crystal; symmetry; theory; result
Ti5MoZn4; P4/mmm; r2SCAN meta-GGA; "shear modulus 51.6 GPa; Young's modulus 136 GPa; Poisson ratio 0.32; density 6.37 g/cm³; hydrostatic bulk modulus 124 GPa; universal anisotropy index 1.0"
tetragonal Pd4CaSi2; #136; r2SCAN meta-GGA; "shear modulus 47.3 GPa; Young's modulus 128 GPa; Poisson ratio 0.35; density 7.58 g/cm³; hydrostatic bulk modulus 141 GPa; universal anisotropy index 0.51"
rhombohedral Th4P3S; #166; r2SCAN meta-GGA; "shear modulus 53 GPa; Young's modulus 137 GPa"
Sr2PtIn2; C2/m; r2SCAN meta-GGA; "shear modulus 17.2 GPa; Young's modulus 45.6 GPa; Poisson ratio 0.32; density 6.78 g/cm³; hydrostatic bulk modulus 42.9 GPa; universal anisotropy index 1.2"
monoclinic Ni2Y8S; #12; r2SCAN meta-GGA; "shear modulus 26.6 GPa; Young's modulus 68.2 GPa; Poisson ratio 0.28; density 4.81 g/cm³; hydrostatic bulk modulus 51.2 GPa; universal anisotropy index 0.49"
tetragonal Ga2Fe3Mn3; #115; r2SCAN meta-GGA; "shear modulus 37 GPa; Young's modulus 101 GPa"
Sc6Zn5Si; Cmmm; r2SCAN meta-GGA; "shear modulus 48.9 GPa; Young's modulus 123 GPa; Poisson ratio 0.26; density 4.74 g/cm³; hydrostatic bulk modulus 85.1 GPa; universal anisotropy index 1.5"
trigonal Ta6C5; #151; r2SCAN meta-GGA; "shear modulus 185 GPa; Young's modulus 456 GPa; Poisson ratio 0.23; density 14.4 g/cm³; hydrostatic bulk modulus 283 GPa; universal anisotropy index 0.15"
trigonal MgSiTeO6; #163; r2SCAN meta-GGA; "shear modulus 90.0 GPa; Young's modulus 225 GPa; Poisson ratio 0.25; density 4.97 g/cm³; hydrostatic bulk modulus 137 GPa; universal anisotropy index 0.77"
orthorhombic Sc2SbSe; #51; r2SCAN meta-GGA; "shear modulus 47.5 GPa; Young's modulus 118 GPa; Poisson ratio 0.24; density 5.11 g/cm³; hydrostatic bulk modulus 75.0 GPa; universal anisotropy index 0.41"
tetragonal Au2MgSc2; #127; r2SCAN meta-GGA; "shear modulus 30.4 GPa; Young's modulus 82.4 GPa; Poisson ratio 0.36; density 8.29 g/cm³; hydrostatic bulk modulus 95.3 GPa; universal anisotropy index 0.17"
orthorhombic GaAg3Ca4; #25; r2SCAN meta-GGA; "shear modulus 15.4 GPa; Young's modulus 40.7 GPa; Poisson ratio 0.32; density 4.33 g/cm³; hydrostatic bulk modulus 36.3 GPa; universal anisotropy index 1.1"